Simulation summary

Pt₂SnU in P6₃/mmc, hexagonal, biaxial ε∥ = +1.6%, (0001) plane by GGA-PBEsol -> magnetization M 0.32 Bohr magnetons per atom